DFT results

- CeO$_{6}$V$_{2}$Zr (space group R3): HSE06 hybrid DFT calculated band gap E$_{g}$ 2.00 eV
- TlFeIrO6 (space group P312): HSE06 hybrid DFT calculated band gap E$_{g}$ 1.01 eV
- Na3Ag3CoCl8 (space group R-3m): r²SCAN+U calculated band gap E$_{g}$ 2.59 eV
- AuBi$_{4}$Pd (space group P2$_{1}$/c), (0 1 0) surface plane, 13.6 Å film: HSE06 hybrid DFT calculated band gap E$_{g}$ 0.00 eV
- AgAs$_{15}$O$_{40}$ (space group C2): HSE06 hybrid DFT calculated band gap E$_{g}$ 2.06 eV
- InNbO4 (space group Pnc2): HSE06 hybrid DFT calculated band gap E$_{g}$ 4.89 eV
- BaC$_{2}$N$_{2}$S$_{2}$ (space group C2/c): HSE06 hybrid DFT calculated band gap E$_{g}$ 5.12 eV
- Bi$_{2}$Mg$_{4}$O (space group I4/mmm): vdW-DF3-opt1 calculated band gap E$_{g}$ 0.00 eV
- BrSbSr$_{2}$ (space group I4$_{1}$/amd), (1 0 1) surface plane, 11.6 Å film: HSE06 hybrid DFT calculated band gap E$_{g}$ 1.78 eV
- BiHoK$_{2}$S$_{4}$ (space group P2/m): HSE06 hybrid DFT (remark: 4f levels left out) calculated band gap E$_{g}$ 2.84 eV
- PSSe$_{2}$Tl (space group Immm): HSE06 hybrid DFT calculated band gap E$_{g}$ 1.86 eV
- UNi4Al (space group F-43m): r2SCAN meta-GGA calculated band gap E$_{g}$ 0.00 eV